[r2SCAN meta-GGA] Fe-Rh-Pt-Zn compound FeRhPtZn (No. 216): cell volume per atom = 13.7 Å3/atom